At the r²SCAN+rVV10 level, USbTe(100) (#129) (top layer half a layer of USbTe, then USbTe) shows a magnetic moment within the atomic spheres of the uppermost U atoms of 2.74 μB.